ZnSnF$_6$ (space group R-3) by r²SCAN+rVV10 => unit-cell volume (hexagonal axes, 24 atoms) 303.8 Å³